rhombohedral TlScTe2 [R-3m, No. 166]
functional: r²SCAN+rVV10
gap slope with pressure: -128 meV/GPa
computed gap slope with log volume: 4.99 eV
computed least direct gap slope with log volume: 3.48 eV
hydrostatic bulk modulus: 39.0 GPa